Crystal; Symmetry; System; Theory; Remark; Result
scandium cobalt carbide (ScCo3C); No. 221; single strontium impurity atom; r2SCAN meta-GGA; it replaces Sc; "heat of solution ΔH_sol at the solubility limit 2.16 eV; misfit volume ΔV 7.5 Å³ per solute atom"
strontium orthostannate; No. 64; Sr_i; r²SCAN with HSE06 band edges; further charges may be stable; "ε(+1/+2) − E_v 4.53 eV; E_c − ε(+1/+2) 0.08 eV; donor ionization energy (0/+1) 0.02 eV"
Na3Fe2S4; Pnma; -; r2SCAN meta-GGA; -; c_V(298 K) 0.669 J/(g K)
ZrVP; Pnma; -; r2SCAN meta-GGA; without LO-TO splitting; highest phonon wavenumber at q = 0 (without LO–TO splitting) 393 cm-1
scandium aluminum oxide (Sc3AlO6); No. 148; at a temperature of 600 K; r2SCAN meta-GGA; -; "cubic anharmonicity of the forces at classical thermal amplitudes as a percentage of the harmonic term 18; Γ_4ph as a percentage of Γ_total for heat-carrying phonons 5; percentage of κ_lat carried by phonon coherences 14"
cesium tungstate; No. 62; (100) facet, Cs termination above 3 O, W and CsO, from the bulk band edges; r2SCAN meta-GGA; -; E_vac − E_CBM 0.9 eV
rubidium calcium carbonate fluoride; No. 189; -; r2SCAN meta-GGA; -; hole eff. mass (ab plane) 4.4 m_e
CaFe2O4-type Er2BaO4; -; -; r2SCAN meta-GGA; -; E_f -3.7 eV atom⁻¹
TiMnNiGa; F-43m; -; r2SCAN meta-GGA; -; "L* (CIELAB colour) 78; a* value 3; b* value 1; CIELAB chroma 3"
TiPd8Al2 intermetallic; No. 12; -; r2SCAN meta-GGA; -; "absorption cross section per unit volume of a small sphere in water from 400 to 700 nm 13 μm²/μm³; absorption cross section per unit volume of a small sphere in water from 700 to 1350 nm 4.1 μm²/μm³"
ordered Ga0.4Al0.6Sb; No. 44; -; HSE06 hybrid DFT; -; calculated electronic band gap 1.4 eV
rubidium silver iron chloride (RbAgFeCl5); No. 15; -; r²SCAN+U+rVV10; -; maximum spin moment within an atomic sphere 3.87 μ_B
ordered TiS0.8Se1.2; No. 12; -; rev-vdW-DF2; -; density of states within about 0.4 eV of the Fermi energy 0.334 states/eV per atom
HfVB4; P6/mmm; -; r2SCAN meta-GGA; -; "hyperbolic spectral bandwidth Δ(ħω) 0.00 eV; average interband ε₂ between 800 and 2500 nm 27"
scandium copper carbide (Sc3CuC2); No. 194; -; r2SCAN meta-GGA; metallic, and in good metals electrons carry most of the heat; "Pugh's ductility index (B/G) 1.83; longitudinal sound velocity 6.42 km/s; v_t 3.61 km/s; Debye sound velocity v_D 4.01 km/s; T_D 482 K; theoretical minimum κ_L 1.2 W/(m·K)"
TiNi2Rh intermetallic; No. 123; -; r2SCAN meta-GGA; -; "reflectivity (450 nm) 69 %; reflectivity (550 nm) 69 %; reflectivity (633 nm) 67 %; reflectivity (650 nm) 67 %"
YCrCo6 intermetallic; No. 123; -; DFT-LDA; "doubtful; without LO-TO splitting"; highest phonon wavenumber at q = 0 (without LO–TO splitting) 311 cm-1
ZrRh6Ga5 intermetallic; No. 65; -; r2SCAN meta-GGA; -; "electron occupation of the 4d subshell per zirconium atom 2.9; centroid of the occupied Zr 4d PDOS (E_F = 0) -3.69 eV; electron occupation of the 4d subshell per rhodium atom 8.4; centroid of the occupied Rh 4d PDOS (E_F = 0) -3.12 eV; electron occupation of the 4s subshell per gallium atom 1.0; centroid of the occupied Ga 4s PDOS (E_F = 0) -8.00 eV"
barium antimonate; No. 70; -; r²SCAN shifted to the HSE06 gap; -; "a-axis refractive index at 589 nm 1.86; b-axis refractive index at 589 nm 1.84; index of refraction for c-polarized light (589 nm) 1.84"
WCr4Al intermetallic; No. 216; -; DFT-LDA; -; density of states within about 0.2 eV of the Fermi energy 0.624 states/eV per atom
RaZn2P2; I4/mmm; -; r2SCAN meta-GGA; -; "principal component of the electric field gradient at the phosphorus site -0.79 ×10²¹ V/m²; EFG asymmetry parameter η at the P site 0.00"
ordered Mg0.125Cd0.875S0.125Se0.875; No. 156; (0001)-plane biaxial strain: -1%; PET-OMAD-S+D3(BJ) (machine-learned potential); -; lowest zone-centre optic mode frequency (negative when imaginary) 14.26 cm-1
Fe22GaB6; Fm-3m; (110) surface; r2SCAN meta-GGA; -; surface energy γ 2.5 J/m2
K3ClBr2; No. 164; -; DFT-LDA; -; V/N 31 Å³/atom